First-principles data

## Li₃PO₄ (space group I4̄2m)
AM05 results
wavenumber of the lowest-lying optical phonon at the Brillouin zone centre (negative if imaginary): 230.7 cm^-1

## Ti₄ZnInO₂ (space group P6̄m2)
HSE06 results
wavenumber of the lowest-lying optical phonon at the Brillouin zone centre (negative if imaginary): 72.88 cm^-1

## PtCuBe₂(1 0 0) surface (space group Fm3̄m)
r2SCAN results
surface energy σ: 1.87 J/m2

## AlN/Al0.6875Ga0.3125N on AlN(0001)
HSE06 with spin–orbit coupling results
conduction band lineup (second layer measured from the first layer): -0.562 eV
calculated band gap of the first layer: 5.64 eV
calculated band gap of the second layer: 4.80 eV